First-principles data

V2Al3 (P-1) by PBEsol+DMFT -> Sommerfeld parameter γ 5.490 mJ/(mol K²)
TiCu5 (F-43m), element: Ti by a learned potential, harmonic, on a structure that the potential relaxed and DFT didn't -> ω_upper/ω_lower of the lowest phonon gap (MLIP, 1 if none) 1.09, zero-point vibrational energy (ZPVE) from a machine-learning interatomic potential 31.6 meV per atom, S_vib (298 K, MLIP) 199.8 J/(mol K), titanium phonon band centre from a machine-learned interatomic potential 166 1/cm, one-dimensional root-mean-square displacement of titanium at 298 K (MLIP) 0.085 angstrom